Simulation summary

At the r²SCAN+U level, monoclinic K<sub>2</sub>Ni<sub>3</sub>F<sub>8</sub> (C2/m, No. 12) (T = 300 K) shows a lattice thermal conductivity κ<sub>L</sub> in the a direction of 2.3 W/(m K), a κ<sub>L</sub> along b of 3.5 W/(m K) and a phonon thermal conductivity parallel to c of 3.8 W/(m K).